Within DFT (PBE), cubic ZrO₂ is found to have a unit cell volume of 134.7 Å³, a number of formula units Z of 4 and a volume per atom of 11.22 Å³.
BaRhSiO₆ (#149) was studied in hybrid DFT (HSE06), where its cell volume (9 atoms) equals 122.4 Å³ and its volume per atom equals 13.60 Å³.
Within DFT (r2SCAN), Zr₅AsP₃ (#8) is found to have a unit-cell volume of 363.4 Å³, a number of formula units Z of 2 and a volume per atom of 20.19 Å³.
CrB-type SrSi was studied in PBE+D3(BJ), where its unit cell volume equals 212.7 Å³ and its number of atoms in the cell equals 8.
hcp Re (P63/mmc) was studied in DFT (PBE), where its unit-cell volume (2 atoms) equals 29.66 Å³.
Within DFT (PBEsol), Ca₃PCl₃ perovskite is found to have a unit-cell volume of 178.0 Å³ and a number of atoms in the cell of 7.
Within DFT (PBEsol), Na2Nb3S6 (R32) is found to have a volume of the unit cell (hexagonal axes) of 1253 Å³ and a number of atoms in the cell of 66.
KHf2PbO6 (C2/c) was studied in DFT (r2SCAN), where its cell volume (Z = 4) equals 696.6 Å³ and its volume per atom equals 17.41 Å³.
Within DFT (r2SCAN), Mg₄Nb₂O₉ (#165) is found to have a cell volume of 322.8 Å³ and a number of formula units Z of 2.
Within CHGNet 0.3.0 (machine-learned potential), C14 Laves phase KAu₂ is found to have a cell volume V (12 atoms) of 301.1 Å³.
YAg3C (Pm-3m) was studied in MACE-MPA-0 (machine-learned potential), where its unit cell volume equals 91.45 Å³ and its number of atoms in the cell equals 5.
Within DFT (r2SCAN), Zr₄TiZn (#123) is found to have a volume of the unit cell (6 atoms) of 124.4 Å³.
NaBa₂VO₅ (#62) was studied in DFT (r2SCAN), where its unit cell volume (Z = 4) equals 620.3 Å³ and its volume per atom equals 17.23 Å³.
Within DFT (r2SCAN), Ca₂PbMoO₆ (#4) is found to have a conventional cell volume (20 atoms) of 269.4 Å³.
Within DFT (PBEsol), La2BiTaO7 (C2221) is found to have a unit cell volume of 665.3 Å³ and a number of formula units Z of 4.
WMo₂S₆ (#8) was studied in SevenNet-l3i5+D3(BJ) (machine-learned potential), where its unit-cell volume equals 311.4 Å³ and its number of formula units Z equals 2.
LiMg₂ (#194) was studied in PET-OMat-S (machine-learned potential), where its unit cell volume equals 129.4 Å³ and its number of formula units Z equals 2.
Within PET-OMat-S (machine-learned potential), Ca4Pd4MgZn (C2/m) is found to have a volume of the unit cell of 450.0 Å³ and a number of formula units Z of 2.
Within r²SCAN+SOC, PdSnIn₂ (#65) is found to have a volume of the unit cell (Z = 2) of 201.3 Å³.
Within DFT (r2SCAN), SrYNpO₆ (#163) is found to have a unit cell volume of 291.1 Å³ and a number of atoms in the cell of 18.
TiW (#11) was studied in hybrid DFT (HSE06), where its conventional cell volume equals 64.30 Å³ and its number of formula units Z equals 2.
Within r²SCAN-L, Ta₃NbW₂ (#123) is found to have a unit cell volume of 104.4 Å³ and a number of formula units Z of 1.
Within PBE+D3, beta-CuCl is found to have a volume of the conventional unit cell of 77.27 Å³ and a number of formula units Z of 2.
K₃Mg₂F₇ (#139) was studied in DFT (PBEsol), where its volume of the conventional unit cell equals 333.9 Å³, its number of formula units Z equals 2 and its volume per atom equals 13.91 Å³.